Computed values

compound & space group & theory & remark & result \\
\hline
cubic perovskite CsYbF$_{3}$ & Pm$\bar{3}$m, #221 & r²SCAN + spin-orbit coupling & The undoped crystal's own electrons and holes change the coefficient by 10 μV/K or more up to 10²¹ per cm³ at 300 K, up to 10²¹ at 600 K and up to 10²¹ at 900 K, and the second set's often at heavier doping and lower temperature too. Those values, of which some even have their sign reversed, hang on the gap, and on giving electrons and holes the same relaxation time. r2SCAN can close a real gap. HSE06 gives these bands a gap of 1.18 eV; The holes are so heavy that they may hop rather than move in bands, which the calculation assumes & intrinsic S at 300 K -40 μV/K; intrinsic S at 600 K -35 μV/K; intrinsic S at 900 K -41 μV/K \\
BaBiIO$_{6}$ & P312, #149 & DFT-r2SCAN & - & electron effective mass m$_{n}$* (density of states) 4.0 m0; effective DOS N$_{c}$ (T = 300 K) 2e+20 per cm³; energy separation to the next conduction band 0.32 eV; m$_{h}$ 4.2 m0; hole density-of-states effective mass 5.4 m0; effective valence band density of states (300 K) 3.1e+20 per cm³ \\
FeB-type YCu & Pnma, #62 & r²SCAN+rVV10 & - & shear modulus μ 27 GPa; Young modulus 71 GPa \\
Ti$_{2}$PdC & Cmcm, #63 & DFT-r2SCAN & - & bare conduction-electron plasma energy E$_{p}$ 2.96 eV; lowest unscreened intraband plasma energy over electric-field directions 2.41 eV; lowest plasmon energy ħω_pl 11.99 eV; solar-weighted absorptance of an optically thick sample 45 %; luminous transmittance T$_{lum}$ for a 10 nm thin film 25 %; spectral width of the hyperbolic regime 0.00 eV \\
ordered InP$_{0.5}$As$_{0.5}$ & Pmc2$_{1}$, #26 & DFT-PBEsol & - & formation enthalpy -0.2 eV/atom \\
Ni$_{5}$Cu$_{6}$Zn & Cmmm, #65 & DFT-r2SCAN & - & cell volume per atom 11 Å³/atom \\
NiPS & P2$_{1}$/c, #14 & DFT-HSE06 & - & computed single-spin-channel band gap 1.57 eV \\
SrLa2HfO6 & R3 & DFT-r2SCAN & - & energy above the convex hull 75 meV per atom; atomization energy per atom 6.90 eV/atom; volumetric mass density 6.69 g/cm^3; formation energy with SOC -3.592 eV/atom \\